Computed values

Crystal; Space group; Method; Result
Nb3SeI3Br4; P3m1; r2SCAN+rVV10; "electron eff. mass (ab plane) 4.9 m_e; electron m* (∥ c) 1.1 m_e"
MnCdO3; R-3; r2SCAN+U; "electron eff. mass (ab plane) 2.4 m_e; electron m* (∥ c) 1.6 m_e"
PaHoS4; P2/m; r2SCAN+rVV10; "electron effective mass along the b axis 3.0 m_e; electron effective mass m_e* at 2° from the (001) normal 4.7 m_e; effective mass m_n* for electrons 2° away from the a axis 10 m_e"
ThCaP2; R-3m; r2SCAN+rVV10; "electron eff. mass (ab plane) 0.29 m_e; electron m* (∥ c) 0.30 m_e"
Rb2OSeCl4; Cmcm; r2SCAN+rVV10; "electron effective mass along the a axis 0.61 m_e; electron m* (∥ c) 4.8 m_e; electron effective mass along the b axis 16 m_e"
TcHBrCl6; P1; r2SCAN+rVV10; "effective electron mass at 9° to the [01−1] direction 7.5 m_e; effective electron mass at 12° to the [111] direction 27 m_e"
CsH3; Cmcm; DFT (r2SCAN); "electron m* (∥ c) 0.58 m_e; electron effective mass along the b axis 0.74 m_e; electron effective mass along the a axis 0.96 m_e"
C4H18B2P2; P2_1/c; r2SCAN+rVV10; "electron effective mass along the b axis 0.93 m_e; effective electron mass at 22° to the a* axis 1.2 m_e; effective electron mass at 2° to the [10−1] direction 3.8 m_e"
Ti2CrF9; C2; r2SCAN+U; "electron effective mass along the b axis 1.4 m_e; electron effective mass m_e* at 35° from the (001) normal 1.5 m_e"
WTl2I2Cl4; C2/m; r2SCAN+U+rVV10; "electron effective mass along the b axis 1.3 m_e; electron m* (∥ c) 1.9 m_e"
SnCu2S2; Pm; DFT (r2SCAN); "effective mass m_n* for electrons 6° away from the a axis 0.28 m_e; electron effective mass along the b axis 0.31 m_e; electron effective mass m_e* at 6° from the (001) normal 1.7 m_e"
C10H13NO6; P1; r2SCAN+rVV10; "effective mass m_n* for electrons 4° away from the a axis 3.8 m_e; electron effective mass at 5° from the normal to the ac plane 28 m_e"